formula	symmetry	functional	result
In2Ga5Sb7	R3m	MACE-MPA-0 (machine-learned potential)	cell volume V (hexagonal axes, Z = 3) 1327 Å³
WMo6	Fmmm	LAK	cell volume V (28 atoms) 458.5 Å³; volume per atom 16.38 Å³
BaCuZnGe2	I-4m2	HSE12	cell volume V 209.2 Å³; number of atoms in the cell 10; volume per atom 20.92 Å³
B2Se3	R32	r²SCAN	cell volume V (hexagonal axes, 45 atoms) 1459 Å³; volume per atom 32.42 Å³
MgYPd	P-62m	GGA-PBEsol	cell volume V 189.4 Å³; number of atoms in the cell 9
HfNbC2	P4/mmm	GGA-PBE	cell volume V 47.48 Å³; number of formula units Z 1
LiB6O9F	Pna21	r²SCAN	cell volume V 705.8 Å³; number of atoms in the cell 68
Ag2InN2I	I-4m2	GGA-PBEsol	cell volume V 206.8 Å³; number of atoms in the cell 12
ZnSn(BO3)2	R-3	r²SCAN	cell volume V (hexagonal axes) 289.2 Å³; number of atoms in the cell 30
WRe3ON7H4	Pm	r2SCAN+rVV10	cell volume V (Z = 1) 145.3 Å³
K2SbNbO6	Pmm2	MACE-MPA-0 (machine-learned potential)	cell volume V 132.2 Å³; number of formula units Z 1
LaZn2In	Pmma	r²SCAN	cell volume V (8 atoms) 178.4 Å³
MnGaAl3	Imma	r²SCAN	cell volume V 315.0 Å³; number of formula units Z 4; volume per atom 15.75 Å³
Pt2Ag	Cmmm	r²SCAN	cell volume V 189.9 Å³; number of atoms in the cell 12
K2Au	Fm-3m	r²SCAN	cell volume V (Z = 4) 500.0 Å³
TaIrAu	Imm2	r²SCAN	cell volume V (Z = 2) 97.26 Å³; volume per atom 16.21 Å³
B7NP6	I-4m2	GGA-PBEsol	cell volume V (Z = 2) 299.6 Å³
Y2PtGe6	Cm	r²SCAN	cell volume V 366.1 Å³; number of atoms in the cell 18; volume per atom 20.34 Å³
ScAu2	I4/mmm	PET-MAD (a learned potential that was trained on r2SCAN), at its own relaxed structure and not DFT's	cell volume V 110.5 Å³; number of formula units Z 2; volume per atom 18.42 Å³
TiMnRhSn	F-43m	MACE-MPA-0 (machine-learned potential)	cell volume V 247.3 Å³; number of atoms in the cell 16
Cr2Zr2SiO12	C2/c	r²SCAN	cell volume V 1168 Å³; number of formula units Z 4
Mn5F12	R-3	r2SCAN+U	cell volume V (hexagonal axes, 51 atoms) 666.6 Å³; volume per atom 13.07 Å³
Zr3CrMn8	P1	r²SCAN	cell volume V (Z = 1) 194.0 Å³
ZrAg3S4	P-43m	LDA	cell volume V (Z = 1) 202.7 Å³; volume per atom 25.34 Å³